Computed values

Ir1 O6 Ru2 in P-3m1 by PBEsol+DMFT -> linear specific heat coefficient γ 9.639 mJ/(mol K²)
Al1 Pd2 Ta1 in P4/mmm by PBEsol+DMFT -> linear specific heat coefficient γ 4.916 mJ/(mol K²)
RuNi2Pt2Pd in P4/mmm, +1% biaxial strain in the (001) plane by PBEsol+DMFT -> linear specific heat coefficient γ 34.482 mJ/(mol K²)
Al1 Hf1 Pd2 in P63/mmc by PBEsol+DMFT -> linear specific heat coefficient γ 6.220 mJ/(mol K²)